{"formula": "orthorhombic strontium metaphosphate (SrP2O6)", "sg": "C2221", "xc": "r²SCAN", "unit cell volume [Å³]": 509.0, "number of atoms in the cell": 36}